## C6H13Cl2Fe2NO11 (space group Cc)
r2SCAN+U+rVV10 results
pressure derivative of the band gap: -28.5 meV/GPa
calculated change in band gap per unit volumetric strain: 0.53 eV
calculated logarithmic volume derivative of the minimum direct bandgap: 0.51 eV
normalized volume derivative of the magnetic moment, (V/M)(dM/dV): 0.02
bulk modulus −V(∂P/∂V): 18.7 GPa

## C₄H₁₀CuN₂O₄ (space group C2/m)
r2SCAN+rVV10 results
pressure derivative of the band gap: -0.7 meV/GPa
calculated change in band gap per unit volumetric strain: 0.02 eV
calculated logarithmic volume derivative of the minimum direct bandgap: 0.02 eV
normalized volume derivative of the magnetic moment, (V/M)(dM/dV): 0.12
bulk modulus −V(∂P/∂V): 29.5 GPa

## YVF₇ (space group P2₁/c)
r2SCAN+U results
pressure derivative of the band gap: -18.1 meV/GPa
calculated change in band gap per unit volumetric strain: 0.95 eV
calculated logarithmic volume derivative of the minimum direct bandgap: 1.06 eV
normalized volume derivative of the magnetic moment, (V/M)(dM/dV): 0.17
bulk modulus −V(∂P/∂V): 52.3 GPa

## Ag2Mn2Fe(PO4)3 (space group C2)
r2SCAN+U results
pressure derivative of the band gap: -12.2 meV/GPa
calculated change in band gap per unit volumetric strain: 1.49 eV
calculated logarithmic volume derivative of the minimum direct bandgap: 1.47 eV
normalized volume derivative of the magnetic moment, (V/M)(dM/dV): 0.06
bulk modulus −V(∂P/∂V): 122 GPa

## Zn₂MnSbO₆ (space group P1)
r2SCAN+U results
pressure derivative of the band gap: -10.4 meV/GPa
calculated change in band gap per unit volumetric strain: 1.76 eV
calculated logarithmic volume derivative of the minimum direct bandgap: 1.80 eV
normalized volume derivative of the magnetic moment, (V/M)(dM/dV): 0.30
bulk modulus −V(∂P/∂V): 170 GPa

## CuAlTeSe (space group Cc)
r2SCAN meta-GGA results
pressure derivative of the band gap: 82.7 meV/GPa
calculated change in band gap per unit volumetric strain: -5.20 eV
calculated logarithmic volume derivative of the minimum direct bandgap: -5.20 eV
bulk modulus −V(∂P/∂V): 62.9 GPa

## Re₂P₅ (space group P1̄)
r2SCAN meta-GGA results
pressure derivative of the band gap: -8.0 meV/GPa
calculated change in band gap per unit volumetric strain: 1.39 eV
calculated logarithmic volume derivative of the minimum direct bandgap: 1.39 eV
bulk modulus −V(∂P/∂V): 174 GPa

## BaMnGe₂S₆ (space group C2/c)
r2SCAN meta-GGA results
pressure derivative of the band gap: -2.7 meV/GPa
calculated change in band gap per unit volumetric strain: 0.13 eV
calculated logarithmic volume derivative of the minimum direct bandgap: -0.31 eV
normalized volume derivative of the magnetic moment, (V/M)(dM/dV): 0.10
bulk modulus −V(∂P/∂V): 46.4 GPa

## Ca₃Ta₄O₁₂F₂ (space group R3̄m)
r2SCAN meta-GGA results
pressure derivative of the band gap: 21.4 meV/GPa
calculated change in band gap per unit volumetric strain: -3.08 eV
bulk modulus −V(∂P/∂V): 144 GPa

## CuRh₂F₁₁ (space group Iba2)
r2SCAN+rVV10 results
pressure derivative of the band gap: -26.8 meV/GPa
calculated change in band gap per unit volumetric strain: 0.53 eV
calculated logarithmic volume derivative of the minimum direct bandgap: 0.58 eV
normalized volume derivative of the magnetic moment, (V/M)(dM/dV): 0.02
bulk modulus −V(∂P/∂V): 19.7 GPa

## C6H18FeHgN4Sb2Se5 (space group P-1)
r2SCAN+rVV10 results
pressure derivative of the band gap: -0.2 meV/GPa
calculated change in band gap per unit volumetric strain: 0.00 eV
calculated logarithmic volume derivative of the minimum direct bandgap: -0.01 eV
normalized volume derivative of the magnetic moment, (V/M)(dM/dV): 0.02
bulk modulus −V(∂P/∂V): 17.5 GPa